Computed values

Formula  Space group  Case  Theory  Remark  Result
InGaZnO4  P2/m  Ga vacancy, an ordered alloy  PBE0  the host may rearrange around v_Ga(0); v_Ga can rearrange into a lower defect  metastable transition level ε(0/-1) measured from the VBM 2.24 eV
hexagonal lanthanum oxide  -  defect pair of a F-for-O substitution and a Sr-for-La substitution  HSE  -  metastable transition level ε(-1/-2) measured from the VBM 4.56 eV; metastable transition level ε(-1/-2) measured down from the CBM 0.75 eV
α-alumina  -  defect pair of a C-for-Al substitution and a N-for-O substitution  HSE  C_Al–N_O(-6) can rearrange into a lower defect; C_Al–N_O(-6) has rearranged away from the named sites; some electrons of C_Al–N_O(-6) may be the host's own; C_Al–N_O(-6) may not be converged; the host may rearrange around C_Al–N_O(-6)  metastable transition level ε(-5/-6) measured from the VBM 7.58 eV; metastable transition level ε(-5/-6) measured down from the CBM 0.52 eV
bixbyite indium oxide  Ia-3  defect pair of a Ti-for-In substitution and the In vacancy  HSE  the host may rearrange around Ti_In–v_In(+1)  metastable transition level ε(+1/0) measured from the VBM 1.86 eV; metastable transition level ε(+1/0) measured down from the CBM 0.75 eV
monoclinic zirconia  P21/c  defect pair of a Mg-for-Zr substitution and a Si-for-Zr substitution  r²SCAN  the host may rearrange around Mg_Zr–Si_Zr(0)  metastable transition level ε(0/-1) measured from the VBM 1.09 eV
alpha-beryllium oxide  -  defect pair of a B-for-Be substitution and a B-for-Be substitution  r²SCAN  B_Be–B_Be(-6) has rearranged away from the named sites; some electrons of B_Be–B_Be(-6) may be the host's own; B_Be–B_Be(-6) may not be converged  metastable transition level ε(-5/-6) measured from the VBM 7.45 eV